- VSb in Cmcm: r2SCAN, harmonic high-to-low edge ratio of the lowest-lying vibrational band gap at the r2SCAN level (1 if no gap opens) 1.06, vibrational zero-point energy at the r²SCAN level 31.3 meV/atom, entropy of lattice vibrations at 298 K at the r2SCAN level 66.0 J/(mol K)
- aluminate sodalite Ca4Al6O12Te: r2SCAN, harmonic high-to-low edge ratio of the lowest-lying vibrational band gap at the r2SCAN level (1 if no gap opens) 1.09, vibrational zero-point energy at the r²SCAN level 77.0 meV/atom, entropy of lattice vibrations at 298 K at the r2SCAN level 444 J/(mol K)
- orthorhombic Mn2ZnN in Cmcm: r2SCAN, harmonic high-to-low edge ratio of the lowest-lying vibrational band gap at the r2SCAN level (1 if no gap opens) 1.11, vibrational zero-point energy at the r²SCAN level 49.5 meV/atom, entropy of lattice vibrations at 298 K at the r2SCAN level 99.2 J/(mol K), harmonic ρc_v(298 K) from r2SCAN 2.999 MJ/(m³·K)
- cubic Fe3Cd2B in P4132: r2SCAN, harmonic high-to-low edge ratio of the lowest-lying vibrational band gap at the r2SCAN level (1 if no gap opens) 1.65, vibrational zero-point energy at the r²SCAN level 37.3 meV/atom, entropy of lattice vibrations at 298 K at the r2SCAN level 189.6 J/(mol K)
- rhombohedral Y3ScP4 in R-3m: r2SCAN, harmonic high-to-low edge ratio of the lowest-lying vibrational band gap at the r2SCAN level (1 if no gap opens) 1, vibrational zero-point energy at the r²SCAN level 39.5 meV/atom, entropy of lattice vibrations at 298 K at the r2SCAN level 216.8 J/(mol K)
- rhombohedral HgZnTeSe in R3m, element: Hg: r2SCAN+rVV10, harmonic high-to-low edge ratio of the lowest-lying vibrational band gap at the r2SCAN level (1 if no gap opens) 1.07, vibrational zero-point energy at the r²SCAN level 21.6 meV/atom, entropy of lattice vibrations at 298 K at the r2SCAN level 182.0 J/(mol K), centroid of the Hg-projected phonon DOS calculated with r2SCAN 59 1/cm, r²SCAN average force constant of mercury 67 N/m, 1D u_rms(Hg) at 0 K (r2SCAN) 0.0482 angstrom
- Ti3CdC2 MAX phase, element: Cd, at: M: r2SCAN, harmonic high-to-low edge ratio of the lowest-lying vibrational band gap at the r2SCAN level (1 if no gap opens) 1.41, vibrational zero-point energy at the r²SCAN level 66.3 meV/atom, entropy of lattice vibrations at 298 K at the r2SCAN level 118.8 J/(mol K), ω_min(M) (r²SCAN, negative if imaginary) 77 1/cm, centroid of the Cd-projected phonon DOS calculated with r2SCAN 96 1/cm, r²SCAN average force constant of cadmium 66 N/m
- spinel cadmium chromium sulfide (CdCr2S4): harmonic phonons (r2SCAN, with PBEsol+U's Born charges) high-to-low edge ratio of the lowest-lying vibrational band gap at the r2SCAN level (1 if no gap opens) 1, vibrational zero-point energy at the r²SCAN level 44.2 meV/atom, entropy of lattice vibrations at 298 K at the r2SCAN level 181.3 J/(mol K), harmonic vibrational heat capacity at 298 K calculated with r2SCAN 154.7 J/(mol K) [lab value: heat capacity = 38.07 cal/(mol K) (298.15 K)]
- tetragonal TiTaC2 in I41/amd: r2SCAN, harmonic high-to-low edge ratio of the lowest-lying vibrational band gap at the r2SCAN level (1 if no gap opens) 1.18, vibrational zero-point energy at the r²SCAN level 75.7 meV/atom, entropy of lattice vibrations at 298 K at the r2SCAN level 66.8 J/(mol K)
- tetragonal SrAg9Ga2 in I41/amd: r2SCAN, harmonic high-to-low edge ratio of the lowest-lying vibrational band gap at the r2SCAN level (1 if no gap opens) 1, vibrational zero-point energy at the r²SCAN level 18.7 meV/atom, entropy of lattice vibrations at 298 K at the r2SCAN level 547 J/(mol K)
- orthorhombic BeGeN2 in Pna21: r2SCAN, harmonic high-to-low edge ratio of the lowest-lying vibrational band gap at the r2SCAN level (1 if no gap opens) 1.24, vibrational zero-point energy at the r²SCAN level 101.4 meV/atom, entropy of lattice vibrations at 298 K at the r2SCAN level 40.8 J/(mol K)
- cubic CuCr2S4 (copper thiochromite) in Fd-3m: r2SCAN, harmonic high-to-low edge ratio of the lowest-lying vibrational band gap at the r2SCAN level (1 if no gap opens) 1.1, vibrational zero-point energy at the r²SCAN level 44.0 meV/atom, entropy of lattice vibrations at 298 K at the r2SCAN level 177.1 J/(mol K)
- tetragonal K4Hg2PoSe in I41/amd: r2SCAN+rVV10, harmonic high-to-low edge ratio of the lowest-lying vibrational band gap at the r2SCAN level (1 if no gap opens) 1, vibrational zero-point energy at the r²SCAN level 15.1 meV/atom, entropy of lattice vibrations at 298 K at the r2SCAN level 420.0 J/(mol K)
- Eu2Cu3Ag6In8 in R-3m: r2SCAN, harmonic high-to-low edge ratio of the lowest-lying vibrational band gap at the r2SCAN level (1 if no gap opens) 1, vibrational zero-point energy at the r²SCAN level 18.4 meV/atom, entropy of lattice vibrations at 298 K at the r2SCAN level 864 J/(mol K)
- monoclinic Rb2WO4 (rubidium tungstate) in C2/m: r2SCAN, harmonic high-to-low edge ratio of the lowest-lying vibrational band gap at the r2SCAN level (1 if no gap opens) 1.83, vibrational zero-point energy at the r²SCAN level 54.2 meV/atom, entropy of lattice vibrations at 298 K at the r2SCAN level 226.8 J/(mol K)
- Pd6Ag5Zn in P4/mmm: r2SCAN, harmonic high-to-low edge ratio of the lowest-lying vibrational band gap at the r2SCAN level (1 if no gap opens) 1, vibrational zero-point energy at the r²SCAN level 24.4 meV/atom, entropy of lattice vibrations at 298 K at the r2SCAN level 460 J/(mol K)
- orthorhombic Zr (zirconium) in Cmcm: r2SCAN, harmonic high-to-low edge ratio of the lowest-lying vibrational band gap at the r2SCAN level (1 if no gap opens) 1, vibrational zero-point energy at the r²SCAN level 22.8 meV/atom, entropy of lattice vibrations at 298 K at the r2SCAN level 39.8 J/(mol K) [lab value: Zr (P63/mmc): standard entropy = 38.87 J/(mol K) (298 K)]
- A-lanthanum oxide (La2O3): r2SCAN, harmonic high-to-low edge ratio of the lowest-lying vibrational band gap at the r2SCAN level (1 if no gap opens) 1, vibrational zero-point energy at the r²SCAN level 47.0 meV/atom, entropy of lattice vibrations at 298 K at the r2SCAN level 132.0 J/(mol K) [lab value: standard entropy = 30.6 cal/(mol K) (298 K)]
- monoclinic Ta17Zn5 in P2/m: r2SCAN, harmonic high-to-low edge ratio of the lowest-lying vibrational band gap at the r2SCAN level (1 if no gap opens) 1, vibrational zero-point energy at the r²SCAN level 23.4 meV/atom, entropy of lattice vibrations at 298 K at the r2SCAN level 865 J/(mol K)
- orthorhombic La2WN3 in Immm: r2SCAN, harmonic high-to-low edge ratio of the lowest-lying vibrational band gap at the r2SCAN level (1 if no gap opens) 1, vibrational zero-point energy at the r²SCAN level 51.1 meV/atom, entropy of lattice vibrations at 298 K at the r2SCAN level 157.8 J/(mol K)
- trigonal Hf6C in P-31m: r2SCAN, harmonic high-to-low edge ratio of the lowest-lying vibrational band gap at the r2SCAN level (1 if no gap opens) 2.97, vibrational zero-point energy at the r²SCAN level 32.7 meV/atom, entropy of lattice vibrations at 298 K at the r2SCAN level 254.1 J/(mol K)
- Y4HfN5 in C2/m: r2SCAN, harmonic high-to-low edge ratio of the lowest-lying vibrational band gap at the r2SCAN level (1 if no gap opens) 1.09, vibrational zero-point energy at the r²SCAN level 57.7 meV/atom, entropy of lattice vibrations at 298 K at the r2SCAN level 207 J/(mol K)
- C14 Laves phase ScTc2: r2SCAN, harmonic high-to-low edge ratio of the lowest-lying vibrational band gap at the r2SCAN level (1 if no gap opens) 1, vibrational zero-point energy at the r²SCAN level 31.8 meV/atom, entropy of lattice vibrations at 298 K at the r2SCAN level 97.2 J/(mol K)
- cubic Ca2Ta2O7 (calcium pyrotantalate) in Fd-3m: r2SCAN, harmonic high-to-low edge ratio of the lowest-lying vibrational band gap at the r2SCAN level (1 if no gap opens) 1.09, vibrational zero-point energy at the r²SCAN level 63.3 meV/atom, entropy of lattice vibrations at 298 K at the r2SCAN level 232 J/(mol K)
- trigonal NaCa2N in P-3m1: r2SCAN+rVV10, harmonic high-to-low edge ratio of the lowest-lying vibrational band gap at the r2SCAN level (1 if no gap opens) 1, vibrational zero-point energy at the r²SCAN level 39.2 meV/atom, entropy of lattice vibrations at 298 K at the r2SCAN level 118.8 J/(mol K)
- orthorhombic RaSmCdPSe2 in Cmcm: r2SCAN+rVV10, harmonic high-to-low edge ratio of the lowest-lying vibrational band gap at the r2SCAN level (1 if no gap opens) 1.14, vibrational zero-point energy at the r²SCAN level 24.2 meV/atom, entropy of lattice vibrations at 298 K at the r2SCAN level 247.2 J/(mol K)
- Sc3GaO6 in R-3: r2SCAN, harmonic high-to-low edge ratio of the lowest-lying vibrational band gap at the r2SCAN level (1 if no gap opens) 1.02, vibrational zero-point energy at the r²SCAN level 70.3 meV/atom, entropy of lattice vibrations at 298 K at the r2SCAN level 159 J/(mol K)
- monoclinic RbAgPS3 in C2/m: r2SCAN, harmonic high-to-low edge ratio of the lowest-lying vibrational band gap at the r2SCAN level (1 if no gap opens) 1.14, vibrational zero-point energy at the r²SCAN level 39.2 meV/atom, entropy of lattice vibrations at 298 K at the r2SCAN level 215.4 J/(mol K)
- tetragonal Ta2Si (ditantalum silicide) in I4/mcm, element: Ta: r2SCAN, harmonic high-to-low edge ratio of the lowest-lying vibrational band gap at the r2SCAN level (1 if no gap opens) 1.74, vibrational zero-point energy at the r²SCAN level 41.0 meV/atom, entropy of lattice vibrations at 298 K at the r2SCAN level 87.3 J/(mol K), centroid of the Ta-projected phonon DOS calculated with r2SCAN 137 1/cm, r²SCAN average force constant of tantalum 226 N/m, 1D u_rms(Ta) at 0 K (r2SCAN) 0.0273 angstrom [lab value: standard entropy = 105.5 J/(mol K) (298 K)]
- hexagonal Y2CTe in P63/mmc: r2SCAN, harmonic high-to-low edge ratio of the lowest-lying vibrational band gap at the r2SCAN level (1 if no gap opens) 1.05, vibrational zero-point energy at the r²SCAN level 35.4 meV/atom, entropy of lattice vibrations at 298 K at the r2SCAN level 127.2 J/(mol K)
- cubic In4SnS4 in Pa-3: r2SCAN, harmonic high-to-low edge ratio of the lowest-lying vibrational band gap at the r2SCAN level (1 if no gap opens) 1.13, vibrational zero-point energy at the r²SCAN level 31.8 meV/atom, entropy of lattice vibrations at 298 K at the r2SCAN level 321.3 J/(mol K)
- hexagonal KAg3Au2 in P6/mmm: r2SCAN, harmonic high-to-low edge ratio of the lowest-lying vibrational band gap at the r2SCAN level (1 if no gap opens) 1, vibrational zero-point energy at the r²SCAN level 18.6 meV/atom, entropy of lattice vibrations at 298 K at the r2SCAN level 277.8 J/(mol K)